DFT results

Q: What does DD-RSH-CAM with spin-orbit coupling give for KAg2PS4 [I-42m, tetragonal]?
A: The calculated excess of the least direct gap over the band gap by DD-RSH-CAM is 0.49 eV.

Q: What does r2SCAN give for In2Ni [I4/mcm, tetragonal] (remark: doubtful)?
A: The density of states within about 0.2 eV of the Fermi level is 0.417 states/eV per atom.

Q: What does r2SCAN+U give for Ca2CoMnO5 [Ima2]?
A: The density is 4.17 g/cm³ and the states at Fermi level is 0.055 per eV per atom.

Q: What does HSE06 give for RbVF6 [F-43m, cubic]?
A: The calculated band gap is 5.23 eV.

Q: What does PBE give for BaSrZr2O6 [Amm2] (+1.5% uniaxial strain along [010]) (remark: doubtful: differences from other cells or methods may come from unequal k-meshes, smearings or other settings)?
A: The mean electron mass is 0.54 electron masses.

Q: What does Vashishta (force field) give for zincblende InP ([111] axis strained uniaxially by -1.2%)?
A: The energy relative to the unstrained cell is 1.071 meV/atom and the uniaxial stress, positive in tension is -1.121 GPa.

Task: estimate the PBEsol+DMFT at 600 K result for MgMnTi2O6 [R3, rhombohedral].
Answer: magnetic ions' share of the states at the poorer edge of the gap by DMFT, taken as 0 if there is no gap or a wide band sets it 0.0 % and mean lasting moment of the Mn atoms by DMFT 4.8 μB

Task: estimate the PBEsol result for rocksalt HfC [Fm-3m, cubic] (+1% (110) biaxial strain).
Answer: volume 12.4 Å³ per atom